Simulation summary

Formula & Symmetry & Functional & Remark & Result \\
\hline
Pb2GeSiO8 & C2/m & r²SCAN+rVV10 & - & cell volume 265.2 Å³; number of formula units Z 2; volume per atom 11.05 Å³ \\
Ca3Ga2Te2O12 & I41/acd & r2SCAN & - & cell volume (152 atoms) 1971 Å³ \\
CoBiS4 & C2/m & vdW-DF2 & - & cell volume 277.5 Å³; number of atoms in the cell 12 \\
intermetallic Ta$_4$NiAl & I422, #97 & PBEsol & - & cell volume (Z = 2) 192.0 Å³; volume per atom 16.00 Å³ \\
intermetallic BaSrPt$_{10}$ & P6/mmm, #191 & LAK & - & cell volume 239.9 Å³; number of atoms in the cell 12 \\
O8 Si1 Sn6 & F-43m, #216 & PBEsol & - & cell volume 1088 Å³; number of atoms in the cell 60 \\
P4S3 & R3m & r²SCAN+rVV10 & - & cell volume (hexagonal axes) 505.1 Å³; number of formula units Z 3 \\
Sc2Co5NiB & I4mm & r2SCAN & - & cell volume 210.6 Å³; number of atoms in the cell 18; volume per atom 11.70 Å³ \\
Ge3 Ni1 Pt2 Ti1 Zr2 & Imm2, #44 & HSE06 & - & cell volume 321.7 Å³; number of formula units Z 2 \\
potassium chromium vanadium oxide KCrV$_2$O$_7$ & P2/c, #13 & r²SCAN+U & - & cell volume (Z = 2) 264.0 Å³ \\
magnesium vanadium oxide MgVO$_3$ & I4$_1$/amd, #141 & r²SCAN+U & - & cell volume (Z = 8) 555.6 Å³; volume per atom 13.89 Å³ \\
cadmium cobalt oxide Cd$_3$CoO$_4$ & Pm-3m, #221 & PET-OMat-S (machine-learned potential) & not the ground state & cell volume (8 atoms) 103.2 Å³ \\
Co1 Ni1 S1 Se1 & P-6m2, #187 & PBE & - & cell volume (Z = 4) 224.5 Å³; volume per atom 14.03 Å³ \\
Al13C2 & R-3m & SCAN+rVV10 & - & cell volume (hexagonal axes, Z = 3) 919.1 Å³ \\
As1 Nb1 O8 Yb2 & I-4m2, #119 & TPSS & - & cell volume (Z = 2) 323.9 Å³ \\
silver chloride Ag$_2$Cl$_3$ & R-3c, #167 & LDA & - & cell volume (hexagonal axes, Z = 6) 627.3 Å³ \\
titanium niobium silicide Ti$_3$NbSi$_2$ & Fmm2, #42 & PET-OMat-S (machine-learned potential) & - & cell volume (Z = 4) 379.9 Å³ \\
Ba2ZnMg & Imm2 & HSE06 & - & cell volume 299.5 Å³; number of formula units Z 2 \\
N2 Sb1 U2 & I4/mmm, #139 & rVV10 & - & cell volume (10 atoms) 190.8 Å³ \\
thorium protactinium gallium phosphide Th$_2$PaGa$_2$P$_2$ & R-3m, #166 & r2SCAN & - & cell volume (hexagonal axes) 485.1 Å³; number of atoms in the cell 21; volume per atom 23.10 Å³ \\
lead hafnium titanium oxide Pb$_2$HfTiO$_6$ & Fm-3m, #225 & r2SCAN & - & cell volume 523.7 Å³; number of atoms in the cell 40 \\
AgAlS2 & Aem2 & PET-OMat-S (machine-learned potential) & - & cell volume 700.8 Å³; number of formula units Z 8 \\
intermetallic ScAg$_2$ & I4/mmm, #139 & rev-vdW-DF2 & - & cell volume 110.8 Å³; number of atoms in the cell 6; volume per atom 18.47 Å³ \\
AlGaNAs & Pm & PBEsol & - & cell volume (Z = 4) 265.9 Å³; volume per atom 16.62 Å³ \\
AuSn2 & I4/mmm & RPBE & - & cell volume 150.4 Å³; number of formula units Z 2 \\
intermetallic SrPd$_2$SnBi & P4/nmm, #129 & r2SCAN & - & cell volume (Z = 2) 242.4 Å³ \\
Ba3 P4 S16 Tb2 & Pbcn, #60 & HSE06 & - & cell volume 2565 Å³; number of atoms in the cell 100; volume per atom 25.65 Å³ \\
yttrium rhodium silicide YRh$_3$Si$_2$ & P6/mmm, #191 & r2SCAN & - & cell volume (6 atoms) 95.16 Å³ \\
Mn2PdAu & Fm-3m & rVV10 & not the ground state & cell volume 259.0 Å³; number of formula units Z 4 \\
GeSi3 & P-4m2 & r²SCAN+rVV10 & - & cell volume (4 atoms) 82.40 Å³ \\
La1 S1 Se1 Y1 & R3m, #160 & HSE06 & - & cell volume (hexagonal axes, Z = 3) 292.7 Å³ \\
gamma-Sn$_3$N$_4$ & - & revPBE & - & cell volume (Z = 8) 774.5 Å³ \\